- As2SeS2 in R-3m, conduction electrons: r²SCAN + spin-orbit coupling (remark: The undoped crystal's own electrons and holes change the coefficient by 10 μV/K or more up to 10¹⁹ per cm³ at 900 K, and the second set's often at heavier doping and lower temperature too. Those values hang on the gap, and on giving electrons and holes the same relaxation time. r2SCAN usually makes a gap too narrow. HSE06 gives these bands a gap of 1.16 eV) highest power factor normalised by the relaxation time at 300 K with a Seebeck coefficient of magnitude no less than 100 microvolts per K 10 ×10¹⁰ W/(m K² s)
- FeGa5 in I4/mcm: DFT (r2SCAN) logarithmic volume derivative of the magnetic moment 1.76, B 82.4 GPa
- KLi2NpI6 in R3: r²SCAN+rVV10 energy of cohesion 3.19 eV atom⁻¹, calculated density 4.64 g/cm3, heat of formation with spin-orbit effects included -1.376 eV atom⁻¹
- MgCo3O6 in C2: r²SCAN+U elastic tensor component C46 9.1 GPa
- In2BiP in P-4m2: hybrid DFT (HSE06) (remark: doubtful: it includes the strain energy of another functional's geometry) mixing energy relative to InP and InBi in the F-43m structure 91.25 meV per atom
- beta-MgMoO4 in C2/m: DFT (r2SCAN) bulk elastic modulus 94 GPa
- Na3MnF7 in Cm: r²SCAN+U electron effective mass along b 6.5 m_0, me*[100] 7.2 m_0, conduction-band effective mass normal to the (001) plane 14 m_0
- Ag3Zn6Ga2 in C2/m: DFT (r2SCAN) occupation n_4d per Ag atom 9.9, barycentre of the filled part of the Ag 4d band referenced to the Fermi energy -5.40 eV, occupation n_3d per Zn atom 10, barycentre of the filled part of the Zn 3d band referenced to the Fermi energy -7.87 eV, occupation n_4s per Ga atom 1.5, barycentre of the filled part of the Ga 4s band referenced to the Fermi energy -5.96 eV
- LaNiCuAl in R3m: DFT (r2SCAN) lightness in the CIE L*a*b* color space 79, colour parameter a* 4, b* value 5, metric chroma C*ab 6
- CaZrAs in I4/mmm: DFT (r2SCAN) ρ × λ (worst axis) 63.3 ×10⁻¹⁶ Ω m²
- Na5AuO4 in C2/m: DFT (r2SCAN) dNN(Au–O) 2.04 Å, dNN(Na–O) 2.25 Å
- MgZr2Pd2Zn2 in C2/m: DFT (r2SCAN) real permittivity ε′ at 633 nm -5.2, absorptive part ε2 of the complex permittivity for 633 nm light 20
- VPt3 in Pm-3m: hybrid DFT (HSE06) magnetization M 0.4 μ_B/atom; vs experiment: saturation moment per atom 0.0253 μB (Cu3Au type, atomically ordered)
- PdSe in P42/mbc, F on Se's site, site 8g at 0.4 0.9 0.25, in the growth that favours it most: r²SCAN with HSE06 band edges (remark: further charges may be stable) ΔHf (EF = E_VBM + Eg/2) 0.22 eV
- Hf4ZrS9Te in P3m1: rVV10 softest optical mode frequency at q = 0 (negative if unstable) 12.81 cm^-1
- Ti2W3Ni in C2, P = 6 GPa: DFT (PBEsol) cell volume per atom 15 Å³ per atom
- Zn2GaPN4 in I-4, p-type transport: HSE06 + spin-orbit coupling maximum power factor per unit relaxation time (PF/τ) at 300 K 19 ×10¹⁰ W/(m K² s), maximum power factor per unit relaxation time (PF/τ) at 600 K 57 ×10¹⁰ W/(m K² s), maximum power factor per unit relaxation time (PF/τ) at 900 K 81 ×10¹⁰ W/(m K² s)
- Na2FeRhO4 in P2/m: r²SCAN+U splitting between the top valence band and the next same-spin band 0.17 eV
- SrLu2S2H4 in I4/mmm, -0.5% uniaxial strain along [100]: DFT (PBEsol) cell volume per atom 14 Å³ per atom
- Zr3TaC2 in P-3m1: DFT (r2SCAN) cell volume per atom 16 Å³ per atom
- MgSi in Cmcm: DFT (r2SCAN) (remark: elastically unstable) elastic tensor component C11 86.6 GPa, elastic tensor component C12 56.6 GPa, elastic tensor component C13 28.0 GPa, elastic tensor component C22 111 GPa, elastic tensor component C23 33.5 GPa, elastic tensor component C33 167 GPa
- CaNiZn in P63/mmc: DFT (r2SCAN) width of the energy range where the principal components of Re ε differ in sign 0.00 eV, mean imaginary dielectric constant ε₂ due to interband transitions at wavelengths of 800 to 2500 nm 18
- Er2OS2 in P21/c: DFT (r2SCAN) elastic tensor component C11 161 GPa, elastic tensor component C12 72.1 GPa, elastic tensor component C13 60.2 GPa, elastic tensor component C22 174 GPa, elastic tensor component C23 87.7 GPa, elastic tensor component C33 163 GPa
- NaBeInBr4 in P21/m: r²SCAN+rVV10 effective mass of holes at 4° to the ab-plane normal 0.61 m_0, mh* along b 1.1 m_0, hole eff. mass (4° from a) 1.3 m_0